DFT results

Calculations on Ce1 Ge1 Pd2 (Pnma, orthorhombic) with r2SCAN yield a Fermi-level density of states of 0.64 per eV per atom.
With HSE06, we obtain for S1 Te1 (P1, triclinic) a high-frequency dielectric constant ε∞ of 10.3, a refractive index of 3.21, a birefringence magnitude of 0.764, a below-gap reflectance of 0.275 and a high-frequency polarizability α∞ of 10.3 Å³ per formula unit.